| crystal | symmetry | method | compression modulus [GPa] |
|---|---|---|---|
| orthorhombic C4H14F5N2Sc | Ibam, #72 | r2SCAN+rVV10 | 34 |